Cs6OBr4 (R-3c) by MACE-MPA-0 (machine-learned potential) → cell volume (hexagonal axes, Z = 6) 2994 Å³
Co22CdB6 (Fm-3m) by DFT-PBE → cell volume (Z = 4) 1157 Å³
Ba2PtCuZn6 (Fm-3m) by SevenNet-l3i5 (machine-learned potential) → cell volume 931.9 Å³, number of atoms in the cell 40
Na3Ba2CaP2Sb (Amm2) by DFT-r2SCAN → cell volume 512.8 Å³, number of atoms in the cell 18, volume per atom 28.49 Å³